According to HISS, hexagonal PbCdSSe (P63mc, No. 186) has a calculated smallest valence-to-conduction band gap at the same k-point of 2.126 eV and a hole effective mass (harmonic mean over directions) of 0.753 m_0. At the GW (G₀W₀@r²SCAN) level, monoclinic yttrium pyrogermanate (C2/m, No. 12) (+2% (001) biaxial strain, out-of-plane dimension fixed) shows a calculated smallest valence-to-conduction band gap at the same k-point of 6.238 eV. According to HSE06+D3, orthorhombic C8O4Se2 (Pnnm, No. 58) (0.5 GPa) has a calculated smallest valence-to-conduction band gap at the same k-point of 2.149 eV. At the DFT-HSE06 level, BaPb2Hf3O9 (Cmmm) shows a calculated smallest valence-to-conduction band gap at the same k-point of 4.459 eV.